r²SCAN+rVV10 predicts that SiP (P-62c) has a magnetic moment per formula unit of 0.00 μB.

r2SCAN gives NaGaSi2O6 (Pbca) a magnetic moment per formula unit of 0.00 μB.